Simulation summary

1. Yb₂Pt₂Pb in P4/mbm: DFT (r2SCAN) Yb 5d contribution to N(EF) in states per eV per Yb atom 0.38, Yb 4f contribution to N(EF) in states per eV per Yb atom 1.39, Pt 5d contribution to N(EF) in states per eV per Pt atom 0.33, Pb 6s contribution to N(EF) in states per eV per Pb atom 0.036, Pb 6p contribution to N(EF) in states per eV per Pb atom 0.80
2. Na4NpO5 in I4/m: r²SCAN+rVV10 phonon MFP at 50% of cumulative κL at 300 K from the Boltzmann transport equation with r2SCAN 50.8 nm, r2SCAN BTE 4ph share of heat-carrying phonon scattering at T = 300 K 13.6 %
3. In (001) [I4/mmm] on top of Pd₄S (001) [P-42₁c]: r²SCAN+rVV10 W_sep 3.12 J/m², smallest cross-interface atomic separation 2.55 Å, contact potential difference Φ(film) − Φ(substrate) -0.825 eV
4. BaPbSn₂Cl₈ in P-1: r²SCAN+rVV10 convex hull distance ΔE_hull 77 meV/atom, cohesive energy Ec 3.55 eV/atom, density ρ 3.78 g/cm³, E_form (SOC) -1.624 eV/atom
5. Ruddlesden–Popper Sr₄Ru₃O₁₀ in Cmce: DFT (r2SCAN) imaginary part of the dielectric constant due to interband transitions at 0.5 eV 13, imaginary part of the dielectric constant due to interband transitions at 0.75 eV 15, imaginary part of the dielectric constant due to interband transitions at 1 eV 1.9, imaginary part of the dielectric constant due to interband transitions at 1.25 eV 0.67, imaginary part of the dielectric constant due to interband transitions at 1.5 eV 0.85, imaginary part of the dielectric constant due to interband transitions at 2 eV 2.5
6. TaNb3S6 in P6322: DFT (r2SCAN) theoretical lowest direct bandgap 0.61 eV, theoretical band gap including spin-orbit coupling 0.27 eV
7. Y₂Co₂NiB₆ in Cmmm: DFT (r2SCAN) shear modulus G 153 GPa, Young modulus 367 GPa, Poisson's coefficient ν 0.20, density ρ 6.10 g/cm³, hydrostatic bulk modulus 206 GPa, AU 0.07
8. YF₃ (010) [Pnma]/GeTe (100) [Fm-3m] junction: r²SCAN+rVV10 with HSE06 band edges valence band offset of the film with respect to the substrate -6.72 eV, conduction band offset of the film with respect to the substrate 3.32 eV